Calculated properties

Compound & Functional & Remark & Result \\
\hline
Al2O3–ZrO2 glass (57.5 mol% Al2O3, 42.5 mol% ZrO2) & r2SCAN with HSE06's shift & a learned potential made the glass & calculated Tauc bandgap Eg 5.504 eV; refractive index n at λ = 633 nm 1.862 \\
As41Se59 glass (at.%) & r2SCAN with HSE06's shift & a learned potential made the glass; this method failed a lab check: Tauc gap, between like materials & calculated Tauc bandgap Eg 1.538 eV \\
amorphous Ti60Al31Hf9 oxide & r2SCAN with HSE06's shift & a learned potential made the glass & calculated Tauc bandgap Eg 4.145 eV; refractive index n at λ = 633 nm 2.165 \\
Ge31Te50S19 glass (at.%) & r2SCAN with HSE06's shift & a learned potential made the glass; this method failed a lab check: Tauc gap, between like materials & calculated Tauc bandgap Eg 0.740 eV \\